O (Cmcm), at 6 GPa by vdW-DF-cx => lowest ω<sub>opt</sub>(Γ) (< 0 if imaginary) 164.7 1/cm
geversite (PtSb<sub>2</sub>), -2.25% biaxial strain in the (001) plane by mBEEF => electronic density of states near the Fermi level (within about 0.4 eV) 0.137 states/eV per atom, strain-induced change in total energy 21.19 meV/atom, average in-plane stress (tensile positive) -7.115 GPa
Ca1 Cl2 Eu1 H2 O2 (P3m1, trigonal) by r²SCAN => E<sub>form</sub> -2.31 eV/atom
ZrTi4Sn3O16 (Pc) by r²SCAN => modulus of elasticity in shear 83 GPa, elastic modulus 217 GPa
H3SBr (R3m), +3% uniaxial strain along [1-100], other dimensions held by HSE06+BSE => binding energy E<sub>b</sub> of the lowest-energy direct exciton 0.836 eV, E<sub>opt</sub> (first bright exciton) 4.873 eV, refractive index at 589 nm including excitonic effects 2.170
Lu2SiO5 (P21/c) by r²SCAN => high-frequency dielectric constant 3.50, vibrational part of the static dielectric constant 7.92, optical index n 1.87, birefringence 0.025, below-bandgap Fresnel reflectance 0.092, electronic dipole polarizability 10.5 Å³ per formula unit; vs experiment: Lu2SiO5 (C2/c): refractive index = 1.82 (mean index)
Au3 La5 (P6<sub>3</sub>/mcm, hexagonal) by r²SCAN => magnetic moment per atom 0.00 μB/atom
YbCu3Mn4O12 (Im-3) by r2SCAN+U => calculated energy gap including spin-orbit interaction 0.00 eV
C2 Mo3 (R-3c, rhombohedral) by r²SCAN => Mo-4d N(E<sub>F</sub>) per eV per Mo atom 1.13, C-2p N(E<sub>F</sub>) per eV per C atom 0.14
Br2 Cu1 O2 Sr2 (I4/mmm, tetragonal) by r2SCAN+rVV10 shifted to the HSE06 gap => lowest photon energy with direct absorption coefficient α<sub>dir</sub> ≥ 1 μm⁻¹ 3.37 eV, calculated absorption onset relative to the band gap 0.68 eV, lowest photon energy with direct absorption coefficient α<sub>dir</sub> ≥ 10 μm⁻¹ 3.46 eV, coefficient of direct absorption for 589 nm light 0.00 per μm, η<sub>max</sub> of an ideal 0.5 μm thick solar cell (direct transitions only) 1.4 %
B2 ScCu (110), ScCu termination above ScCu by r²SCAN => outward relaxation of surface Cu atoms relative to the slab center -0.25 angstrom, outward relaxation of surface Sc atoms relative to the slab center 0.06 angstrom
Li3 O4 U1 (I4/mmm, tetragonal) by r2SCAN+U => vibrational Helmholtz energy A<sub>vib</sub> at 50 K 58 meV/atom, vibrational Helmholtz energy A<sub>vib</sub> at 100 K 57 meV/atom, vibrational Helmholtz energy A<sub>vib</sub> at 200 K 47 meV/atom, vibrational Helmholtz energy A<sub>vib</sub> at 298 K 30 meV/atom, vibrational Helmholtz energy A<sub>vib</sub> at 600 K -63 meV/atom, vibrational Helmholtz energy A<sub>vib</sub> at 1000 K -241 meV/atom